Simulation summary

- BaNi₂Cu₃ (No. 191): LDA volume of the unit cell 87.77 Å³, number of atoms in the cell 6